Calculated properties

crystal & symmetry & theory & auxiliary-field quantum Monte Carlo correction to the cohesive energy [eV per atom] \\
\hline
Li$_2$CaGeSe$_4$ & I-42m, no. 121 & AFQMC on cohesion (against r²SCAN) & 0.06 \\
kesterite copper zinc germanium sulfide & I$\bar{4}$ & AFQMC on cohesion (against r²SCAN) & 0.00 \\